Simulation summary

Calculations on rhombohedral NaLuS₂ (space group #166) with DFT (r2SCAN) yield a mean force-constant self-term for Na of 35 N/m, a mean force-constant self-term for Lu of 145 N/m and a mean force-constant self-term for S of 109 N/m. Calculations on sarcopside-type Co₃(PO₄)₂ with r2SCAN+U yield a mean force-constant self-term for Co of 168 N/m, a mean force-constant self-term for P of 977 N/m and a mean force-constant self-term for O of 333 N/m.